First-principles data

We ran DFT-r2SCAN on the (11-1) surface plane of monoclinic DyNi2B2 [#15] (terminated by Dy over Ni) and found that its E_surf is 1.85 J/m2.